crystal & symmetry & functional & result & experiment \\
\hline
CoFe₁₄Si & Cmmm & DFT (r2SCAN) & C11 213 GPa; C12 158 GPa; C13 146 GPa; C22 315 GPa; C23 69.8 GPa; C33 322 GPa & - \\
SnLa₄SbSe₂ & P2/m & r²SCAN+rVV10 & C46 19.9 GPa & - \\
Ca2ZnSb2 & Cmc21 & r²SCAN+rVV10 & C11 106 GPa; C12 35.3 GPa; C13 29.6 GPa; C22 78.7 GPa; C23 26.6 GPa; C33 37.5 GPa & - \\
bcc V & - & DFT (r2SCAN) & C11 280 GPa; C44 16.3 GPa & C11 = 231.32 GPa (cubic, single crystal, 100 K), C44 = 43 GPa (single crystal, 300 K) \\